DFT results

formula	space group	theory	ρλ along the worst axis [×10⁻¹⁶ Ω m²]
Ta5Ru4Rh	P4/mmm	r2SCAN	12.1